According to r2SCAN+rVV10, potassium silver uranium sulfide (K4AgU3S8) (space group R-3m, No. 166) has a DOS at EF of 0.24 per eV per atom.
At the r2SCAN level, Pt3Ge (space group I4/mcm) shows a bare intraband plasma frequency ħω_p of 1.88 eV, an unscreened plasma energy (minimum over polarisation directions) of 1.70 eV, a solar absorptance at zero transmittance of 42 %, a daylight transmittance of a 10 nm film of 15 % and a mean imaginary dielectric constant ε₂ due to interband transitions at wavelengths of 800 to 2500 nm of 36.